Computed values

[PBEsol] GeLi2S4Si (Fmm2, no. 42): unit cell volume = 628.8 Å³, number of formula units Z = 4
[r2SCAN+rVV10] (H3O)UVO6 (P21/c): unit cell volume = 545.3 Å³, number of atoms in the cell = 48, volume per atom = 11.36 Å³
[r²SCAN] intermetallic VZn3Ga3 (R-3m, no. 166): unit cell volume (hexagonal axes) = 326.4 Å³, number of formula units Z = 3, volume per atom = 15.54 Å³
[PBEsol] LaNi7O12 (Im-3) (remark: doubtful): unit cell volume = 366.1 Å³, number of atoms in the cell = 40, volume per atom = 9.153 Å³
[PBEsol] C15 LaPt2 (Fd-3m, no. 227): unit cell volume = 464.3 Å³, number of atoms in the cell = 24
[HSE06] intermetallic Rh2ZnPdBi8 (I4/mmm, no. 139): unit cell volume = 619.5 Å³, number of formula units Z = 2, volume per atom = 25.81 Å³
[r²SCAN] intermetallic BaPtGa2 (R-3m, no. 166): unit cell volume (hexagonal axes, 12 atoms) = 289.7 Å³
[PET-OMAD-S (machine-learned potential)] intermetallic Rh3Ir5 (I-4m2, no. 119): unit cell volume = 221.3 Å³, number of formula units Z = 2
[r2SCAN+rVV10] FMgPSr (P4/nmm, no. 129): unit cell volume (8 atoms) = 156.4 Å³
[PBEsol] intermetallic Rh2InSn3 (Fmm2, no. 42): unit cell volume = 463.3 Å³, number of formula units Z = 4
[vdW-DF2] magnesium yttrium hafnium oxide MgY2HfO6 (R3, no. 146): unit cell volume (hexagonal axes, Z = 3) = 404.8 Å³
[PBEsol] Ni6SiB2 (Immm): unit cell volume (Z = 4) = 335.2 Å³, volume per atom = 9.310 Å³
[optB88-vdW] GeSi (P63/mmc, no. 194): unit cell volume = 77.26 Å³, number of formula units Z = 2
[r²SCAN] calcium copper arsenide Ca2Cu6As5 (I4/mmm, no. 139): unit cell volume = 444.1 Å³, number of atoms in the cell = 26, volume per atom = 17.08 Å³
[r²SCAN] CsF6P (R-3, no. 148): unit cell volume (hexagonal axes) = 386.2 Å³, number of atoms in the cell = 24
[r2SCAN+rVV10] AlBiF4Se2 (Cmme, no. 67): unit cell volume (Z = 4) = 530.6 Å³